[DFT (LDA)] monoclinic InSe (C2/m): unit cell volume = 196.0 Å³, number of atoms in the cell = 8, volume per atom = 24.50 Å³